Simulation summary

| compound | symmetry | method | remark | heat of formation [eV atom⁻¹] |
|---|---|---|---|---|
| wurtzite-stannite Cu2ZnGeTe4 | - | DFT (r2SCAN) | - | -0.23 |
| Ra3TcO6 | C2/m | DFT (r2SCAN) | - | -2.38 |
| Ba2Ir2Al7Ga | P2/m | DFT-PBEsol | - | -0.51 |
| CdSeO3·H2O | Pnma | r2SCAN+rVV10 | - | -1.12 |
| Cu1 F5 Tl1 | C2/c | DFT (r2SCAN) | - | -1.90 |
| Ag1 Se3 Sr1 Y1 | Cmcm | optB88-vdW | doubtful: it includes the strain energy of another functional's geometry | -1.58 |
| As2 Bi6 In3 Sb1 | C2/m | WC | doubtful: it includes the strain energy of another functional's geometry | 0.06 |
| ordered Hf0.8Ti0.2N | R-3m | DFT (r2SCAN) | - | -1.91 |
| KCeO2 | R-3m | r2SCAN+U | - | -2.98 |
| Al1 Mo1 Ru1 | I4mm | hybrid DFT (HSE06) | doubtful: it includes the strain energy of another functional's geometry | -0.45 |
| PdCo3 | P-6m2 | DFT (LDA) | doubtful: it includes the strain energy of another functional's geometry | 0.10 |
| Sr4BiSe2 | Cmcm | r2SCAN+rVV10 | - | -1.72 |
| Na2 Nb2 O8 Sr1 Ta2 | Amm2 | hybrid DFT (HSE06) | - | -2.46 |
| B2 La3 Ni7 | R-3m | DFT (r2SCAN) | - | -0.36 |
| Br5 Rb1 Tl4 | Immm | r2SCAN+rVV10 | - | -1.13 |
| La2 Sb4 Sr3 | P41 | DFT (r2SCAN) | - | -1.37 |